Calculated properties

| compound | symmetry | functional | calculated band gap [eV] |
|---|---|---|---|
| BI$_3$ | #176 | r2SCAN+rVV10 | 2.9 |